Simulation summary

In4Bi3P (P-43m) by r2SCAN meta-GGA => unit-cell volume 279.7 Å³, number of formula units Z 1
Ga₂PBi (I4̄2d, #122) by DFT (PBEsol) => cell volume V 401.6 Å³, number of formula units Z 4, volume per atom 25.10 Å³
NiPd₃Mn₄ (P4/mmm, #123) by r2SCAN meta-GGA => unit cell volume 115.0 Å³, number of formula units Z 1, volume per atom 14.37 Å³
RhNbSi (Pnma, #62) by r2SCAN meta-GGA => unit cell volume 175.7 Å³, number of formula units Z 4
SrNiRh2Ga4 (R-3m) by r2SCAN meta-GGA => unit cell volume (hexagonal axes) 418.6 Å³, number of atoms in the cell 24
CdMg₂O₃ (Cmc2₁, #36) by HSE06 hybrid DFT => volume of the unit cell 314.2 Å³, number of formula units Z 4
LaNi3Cu2 (Cmmm) by r2SCAN+rVV10 => cell volume V (12 atoms) 170.8 Å³, volume per atom 14.23 Å³
As3PTe6 (Cm) by rVV10 => unit cell volume 599.9 Å³, number of atoms in the cell 20, volume per atom 30.00 Å³
Ga₆W₂Nb (C222, #21) by PET-MAD-S 1.6 (machine-learned potential) => unit cell volume 278.4 Å³, number of formula units Z 2, volume per atom 15.47 Å³
Ge₃S₂Se₂Te₂ (P3m1, #156) by rev-vdW-DF2 => unit-cell volume (Z = 1) 209.2 Å³
Al₄SbP₃ (P4̄3m, #215) by DFT (PBEsol) => unit cell volume 179.6 Å³, number of formula units Z 1
PbHgS2 (C2/m) by WC => unit cell volume (16 atoms) 369.6 Å³, volume per atom 23.10 Å³
Hf₄La₃N₃ (P3̄, #147) by r2SCAN meta-GGA => conventional cell volume 819.6 Å³, number of formula units Z 4
Ag₂Pt₃ (P3̄m1, #164) by EAM (force field) => cell volume (5 atoms) 77.05 Å³
OsK₂O₂BrCl₃ (Fmm2, #42) by MACE-MPA-0+D3(BJ) (machine-learned potential) => unit-cell volume (Z = 4) 934.3 Å³, volume per atom 25.95 Å³
Tc3P (I-42m) by r2SCAN meta-GGA => volume of the unit cell (32 atoms) 433.6 Å³, volume per atom 13.55 Å³